DFT results

[r2SCAN] orthorhombic Ca2Zn3 (Immm): resistivity times mean free path along worst axis = 17.6 ×10⁻¹⁶ Ω m²
[PBEsol] trigonal ordered LiVSe1.5S0.5 (P3m1) (remark: without LO-TO splitting): highest zone-center phonon frequency = 432 cm-1